When NaTl<sub>3</sub>Zn<sub>2</sub>F<sub>8</sub> in P-3m1 is calculated with r²SCAN, the quadrupole coupling size (Zn) is 6.43 MHz and the highest NQR line (Zn) is 1.93 MHz. We ran r2SCAN+U on Mg2TiO2(BO3) in Pbam and found that its quadrupole coupling size (B) is 2.74 MHz and its highest NQR line (B) is 1.37 MHz. When Er2O2S in P-3m1 is calculated with r²SCAN, the quadrupole coupling size (S) is 3.02 MHz and the highest NQR line (S) is 1.51 MHz. When LaPd<sub>2</sub>Zn<sub>3</sub> in P6/mmm is calculated with r²SCAN, the quadrupole coupling size (Zn) is 16.5 MHz and the highest NQR line (Zn) is 4.52 MHz. When Li<sub>4</sub>Ga<sub>3</sub>Si<sub>3</sub>O<sub>12</sub>Cl sodalite is calculated with r²SCAN, the quadrupole coupling size (Ga) is 4.53 MHz, the highest NQR line (Ga) is 2.26 MHz, the field gradient Vzz (Si) is 0.47 ×10²¹ V/m², the field gradient's asymmetry (Si) is 0.00, the field gradient Vzz (O) is 6.72 ×10²¹ V/m² and the field gradient's asymmetry (O) is 0.92. We ran r2SCAN+rVV10 on KBaYBr6 in P-31c and found that its quadrupole coupling size (Br) is 59.7 MHz and its highest NQR line (Br) is 34.1 MHz. We ran r2SCAN+rVV10 on C11H9F2N5OS in P-1 and found that its quadrupole coupling size (S) is 33.9 MHz and its highest NQR line (S) is 18.5 MHz. We ran r²SCAN on LaCu<sub>3</sub>Zn<sub>2</sub> in P6/mmm and found that its quadrupole coupling size (Cu) is 11.1 MHz, its highest NQR line (Cu) is 5.69 MHz, its field gradient Vzz (Zn) is -4.44 ×10²¹ V/m², its field gradient's asymmetry (Zn) is 0.00, its quadrupole coupling size (Zn) is 13.1 MHz and its highest NQR line (Zn) is 3.93 MHz. We ran r²SCAN on Na<sub>2</sub>CuF<sub>5</sub> in Imm2 and found that its quadrupole coupling size (Cu) is 45.2 MHz and its highest NQR line (Cu) is 23.1 MHz. We ran r²SCAN on NaCa3IrO6 in R-3c and found that its quadrupole coupling size (Ca) is 2.59 MHz, its highest NQR line (Ca) is 0.544 MHz, its field gradient Vzz (O) is 8.71 ×10²¹ V/m², its field gradient's asymmetry (O) is 0.42, its quadrupole coupling size (O) is 5.39 MHz and its highest NQR line (O) is 1.57 MHz. When KTl(SH)<sub>2</sub> in I4/m is calculated with r²SCAN, the quadrupole coupling size (S) is 26.8 MHz and the highest NQR line (S) is 13.4 MHz. When RbGdMgTe<sub>3</sub> in Cmcm is calculated with r2SCAN+rVV10, the quadrupole coupling size (Gd) is 213 MHz, the highest NQR line (Gd) is 107 MHz, the field gradient Vzz (Mg) is -0.87 ×10²¹ V/m², the field gradient's asymmetry (Mg) is 0.20, the quadrupole coupling size (Mg) is 4.18 MHz and the highest NQR line (Mg) is 1.24 MHz. When Ca2LuTaO6 in P21/c is calculated with r²SCAN, the quadrupole coupling size (Lu) is 473 MHz, the highest NQR line (Lu) is 96.2 MHz, the field gradient Vzz (Ta) is 5.75 ×10²¹ V/m², the field gradient's asymmetry (Ta) is 0.91, the quadrupole coupling size (Ta) is 441 MHz and the highest NQR line (Ta) is 86.2 MHz. We ran r²SCAN on Ba<sub>2</sub>Ca<sub>3</sub>Al<sub>3</sub>Ge<sub>4</sub> in P-62m and found that its quadrupole coupling size (Ca) is 0.650 MHz, its highest NQR line (Ca) is 0.139 MHz, its field gradient Vzz (Al) is -0.88 ×10²¹ V/m², its field gradient's asymmetry (Al) is 0.89, its quadrupole coupling size (Al) is 3.11 MHz and its highest NQR line (Al) is 0.838 MHz. We ran r²SCAN on ZrNb<sub>6</sub>Sn<sub>6</sub> in P6/mmm and found that its quadrupole coupling size (Nb) is 95.5 MHz and its highest NQR line (Nb) is 15.0 MHz. When Ca<sub>2</sub>Rh<sub>5</sub>GaP<sub>2</sub> in P4/mbm is calculated with r²SCAN, the quadrupole coupling size (Ga) is 10.5 MHz, the highest NQR line (Ga) is 5.23 MHz, the field gradient Vzz (P) is -1.00 ×10²¹ V/m² and the field gradient's asymmetry (P) is 0.15. We ran r²SCAN on TaNb2O6 in P42/mnm and found that its quadrupole coupling size (Nb) is 71.7 MHz and its highest NQR line (Nb) is 11.8 MHz. We ran r²SCAN on NaCuUS<sub>3</sub> in Cmcm and found that its quadrupole coupling size (Cu) is 3.08 MHz and its highest NQR line (Cu) is 1.54 MHz. We ran r²SCAN on CaNi<sub>3</sub>PdB in P6/mmm and found that its quadrupole coupling size (Pd) is 85.3 MHz, its highest NQR line (Pd) is 25.6 MHz, its field gradient Vzz (B) is -0.57 ×10²¹ V/m², its field gradient's asymmetry (B) is 0.00, its quadrupole coupling size (B) is 0.558 MHz and its highest NQR line (B) is 0.279 MHz. We ran r2SCAN+rVV10 on Tl<sub>2</sub>Ag<sub>2</sub>HfSe<sub>4</sub> in C2/m and found that its quadrupole coupling size (Hf) is 771 MHz and its highest NQR line (Hf) is 154 MHz. When Li<sub>2</sub>MgHfO<sub>4</sub> in I-4m2 is calculated with r²SCAN, the quadrupole coupling size (Hf) is 1537 MHz and the highest NQR line (Hf) is 329 MHz. When molybdenum oxide tetrachloride in P-1 is calculated with r2SCAN+rVV10, the quadrupole coupling size (O) is 1.78 MHz and the highest NQR line (O) is 0.514 MHz. When Sr2GaGeAs in P21/m is calculated with r2SCAN+rVV10, the quadrupole coupling size (Ge) is 14.6 MHz, the highest NQR line (Ge) is 2.23 MHz, the field gradient Vzz (As) is -13.2 ×10²¹ V/m², the field gradient's asymmetry (As) is 0.91, the quadrupole coupling size (As) is 99.4 MHz and the highest NQR line (As) is 56.2 MHz. We ran r²SCAN on Sc2HfZnN in P4/mmm and found that its quadrupole coupling size (Hf) is 3562 MHz, its highest NQR line (Hf) is 763 MHz, its field gradient Vzz (Zn) is 0.18 ×10²¹ V/m², its field gradient's asymmetry (Zn) is 0.00, its quadrupole coupling size (Zn) is 0.522 MHz and its highest NQR line (Zn) is 0.156 MHz.